DFT results

Task: estimate the r²SCAN result for FeNiRhCu [F$\bar{4}$3m].
Answer: ⟨q$_{Bader}$⟩(Fe) 0.61 e, ⟨q$_{Bader}$⟩(Ni) -0.08 e, ⟨q$_{Bader}$⟩(Rh) -0.59 e and ⟨q$_{Bader}$⟩(Cu) 0.06 e

Task: estimate the r2SCAN+U result for Ca2Cr2O7 [C2/m].
Answer: ⟨q$_{Bader}$⟩(Ca) 1.65 e, ⟨q$_{Bader}$⟩(Cr) 2.13 e and ⟨q$_{Bader}$⟩(O) -1.08 e

Q: What does r²SCAN give for Cu3Si [I4/mmm]?
A: The ⟨q$_{Bader}$⟩(Cu) is -0.01 e and the ⟨q$_{Bader}$⟩(Si) is 0.03 e.

Q: What does r²SCAN give for ordered Zr$_{0.8}$Ti$_{0.2}$In [P4/mmm]?
A: The ⟨q$_{Bader}$⟩(Zr) is 0.86 e, the ⟨q$_{Bader}$⟩(Ti) is 0.95 e and the ⟨q$_{Bader}$⟩(In) is -0.88 e.